* YMg3Au2 (Pmc21): r2SCAN meta-GGA absorption of a small sphere in water (400 to 700 nm) 18 μm²/μm³, absorption of a small sphere in water (700 to 1350 nm) 4.1 μm²/μm³
* Y2Rh5Zn2Sn (P4/mbm): r2SCAN meta-GGA states at the Fermi level per eV per atom of its element (Y 4d) 0.39, states at the Fermi level per eV per atom of its element (Rh 4d) 0.53, states at the Fermi level per eV per atom of its element (Zn 3d) 0.017, states at the Fermi level per eV per atom of its element (Sn 5s) 0.048, states at the Fermi level per eV per atom of its element (Sn 5p) 0.47
* Gd6BiO12 (R-3), at 600 K: r2SCAN meta-GGA (remark: metallic, and in good metals electrons carry most of the heat; the lattice part leaves out scattering by electrons, so may be too high) lattice thermal conductivity (a) 2.8 W/(m K), lattice thermal conductivity (b) 2.8 W/(m K), lattice thermal conductivity (c) 3.1 W/(m K)
* MgCdHg4Te6 (P3m1, no. 156), (0001)-plane biaxial strain: +1.5%, cell clamped out of plane: r2SCAN meta-GGA lowest optical phonon at the zone centre (negative if imaginary) 15.27 cm⁻¹